Simulation summary

compound & space group & system & method & remark & result \\
\hline
ordered W₀.₅Mo₀.₅Se₂ & P6̄m2 & - & r2SCAN+rVV10 and r2SCAN & - & Raman shift Δν̃ of the most intense peak 253 cm^-1; area percentage of the strongest Raman peak 55; Raman efficiency dS/dΩ of the most intense line 2400 ×10⁻⁹ per cm per sr; combined scattering efficiency of all Raman-active modes 4400 ×10⁻⁹ per cm per sr; average electronic contribution to the dielectric constant 12.30 \\
MoPt2Zn & P4/mmm & - & DFT (r2SCAN) & - & electric field gradient asymmetry η at the molybdenum nucleus 0.00; EFG tensor eigenvalue V_zz for Zn -1.47 ×10²¹ V/m²; electric field gradient asymmetry η at the zinc nucleus 0.00 \\
FeAlCrO₄ (iron aluminum chromium oxide) & Imma & - & DFT (r2SCAN) & - & magnetic moment 0.14 μ_B/atom \\
Cu₂MnCr₃Se₈ (copper manganese chromium selenide) & R3̄m & at 300 K & DFT (r2SCAN) & - & third-order force as a percentage of the second-order force for classical thermal displacements 19; four-phonon percentage of the total scattering rate of heat-carrying phonons 7; percent of lattice heat conduction due to interband phonon tunneling 2 \\
CuPd(110)/Nb₂O₅(110) & - & - & r2SCAN+rVV10 & - & interfacial separation 2.00 Å \\
AlGeS & R3̄m & at 300 K & r2SCAN+rVV10 & - & v_median of heat carriers along the axis of smallest κ 1.7 km s⁻¹; median lifetime of the phonons responsible for heat conduction along the hardest heat-flow direction 160 ps \\
YMn₂Al₂C (yttrium manganese aluminum carbide) & P4/mmm & point defect Mn_{Al}×, 24-atom cell & AM05 & - & mean density of states in a window of roughly ±0.4 eV centred on E_F 0.622 states/eV per atom; spin polarization near the Fermi level -15.07 %; total spin magnetic moment of the cell 11.28 μB; largest local spin magnetic moment μ_spin 3.107 μB \\
Ni₅Ge₃(100) grown on BaMg₂Sb₂(101̄1) & - & - & r2SCAN+rVV10 & - & shortest film–substrate distance 2.44 Å; interface dipole Δ 1.55 eV \\
Ni0.5Zn0.5TiO3 & R-3 & random alloy & hybrid DFT (HSE06) & - & calculated band-gap energy 4.36 eV \\
Nb-Mo-Ni compound Nb₂MoNi & P4/mmm & (110) surface plane, 6.8 Å film & hybrid DFT (HSE06) & doubtful: it includes the strain energy of another functional's geometry & γ_surf 2.45 J/m^2 \\
demicheleite-(Br) (BiSBr) & - & - & r2SCAN+rVV10 & - & EFG tensor eigenvalue V_zz for Bi -34.5 ×10²¹ V/m²; electric field gradient asymmetry η at the bismuth nucleus 0.34; Bi quadrupolar coupling magnitude 352 MHz; position of the highest-frequency peak in the bismuth NQR spectrum 58.2 MHz; EFG tensor eigenvalue V_zz for S -4.70 ×10²¹ V/m²; electric field gradient asymmetry η at the sulfur nucleus 0.76 \\
YSeO₃F & P1̄ & - & DFT (r2SCAN) & - & K/G 1.51; compressional wave velocity 4.17 km s⁻¹; transverse sound velocity 2.48 km s⁻¹; Debye-averaged speed of sound 2.74 km s⁻¹; Debye temperature 322 K; lower limit of lattice thermal conductivity 0.79 W/(m·K) \\
Ag3Mg(AsO4)2 & P1 & - & r2SCAN with spin–orbit coupling & - & magnetization due to electron spin 0.06 T \\
Bi₂FeInO₆ (bismuth iron indium oxide) & R3 & at 300 K & r2SCAN+U & - & heat-carrier mean free path (median) 39 nm; median velocity of the phonons responsible for heat conduction 2.3 km s⁻¹; τ_median of heat-conducting phonons 14 ps \\
CsInI4 & P21/c & - & r2SCAN+rVV10 shifted to the HSE06 gap & - & n (E ∥ a, λ = 589 nm) 2.05; index of refraction at 589 nm for light polarized perpendicular to the ab-plane 2.08; index of refraction for b-polarized light (589 nm) 2.08 \\
V2Ni9Zn & P4/mmm & - & DFT (r2SCAN) & - & DOS at E_F 0.21 per eV per atom \\
Hf₂Pd₂InSb (hafnium palladium indium antimonide) & I4̄2d & (100) surface plane, terminated by a half-occupied layer of Pd, with Hf₂InSb beneath, from the bulk band edges & DFT (r2SCAN) & - & valence band maximum below the vacuum level 4.25 eV \\
Ca-Pt-Cu compound Ca₃Pt₈Cu & R3m & - & DFT (r2SCAN) & - & DOS at E_F 0.61 per eV per atom \\
InTiVF₆ (indium titanium vanadium fluoride) & C2/c & - & r2SCAN+U & - & bulk modulus B 36 GPa \\
CaLa₂Fe₃C₆ (calcium lanthanum iron carbide) & Amm2 & u: 7.8, j: 0.92, double counting: fixed, bands: r2scan, kelvin: 600 & r2SCAN+DMFT at 600 K with U = 7.8 eV, J = 0.92 eV and a fixed double counting & - & magnetic-ion contribution to the states at the poorer edge of the DMFT gap (0 if there is no gap or a wide band sets it) 0.00 % \\
RbNi(CN)2Cl & I4/mmm & - & r2SCAN shifted to the HSE06 gap & - & refractive index at 589 nm (E ⊥ c) 1.77; RI at 589 nm (along c) 1.76 \\
La-Ni-Cu-Cd compound La₂NiCuCd₄ & Amm2 & - & DFT (r2SCAN) & - & imaginary part of the interband dielectric function at 3 eV 12; imaginary part of the interband dielectric function at 5 eV 5.9 \\
MnCu₂SiTe₄ & I4̄2m & at 600 K & r2SCAN+rVV10 & - & ω at 50% κ_ph accumulation (100 nm grains) 38 cm^-1; ω at 90% κ_ph accumulation (100 nm grains) 92 cm^-1 \\
Rh2As & Fm-3m & - & DFT (r2SCAN) & - & Rh-projected mean phonon frequency 170 cm^-1; As-projected mean phonon frequency 210 cm^-1 \\